[DFT (r2SCAN)] Ni1 Sc1, (110) film, with a thickness of about 9 Å: work function = 3.5 eV
[DFT (r2SCAN)] Ca1 In7 Pt2(103) surface [I4/mmm]: work function = 3.5 eV
[DFT (r2SCAN)] Y2RhB10 [Pbam], (100) surface, ending in half a plane of B over Y: work function = 4.0 eV
[DFT (r2SCAN)] Cr3 Pt1(110) surface [Pm-3n], outermost layer half a layer of Cr, subsurface Cr and Pt: work function = 4.0 eV
[r2SCAN+rVV10] Sb1 Sc5 Te5(101) surface [C2/m]: work function = 3.9 eV
[DFT (r2SCAN)] B6 Hf2 Ta1(11-21) surface [P6/mmm]: work function = 4.4 eV
[r2SCAN+rVV10] Bi3 Nb2 Sc3(0001) surface [P63/mcm]: work function = 3.5 eV
[DFT (r2SCAN)] Au2 P4 Sr1(013) surface [Fddd], outermost layer half a layer of SrAu2, subsurface P: work function = 4.1 eV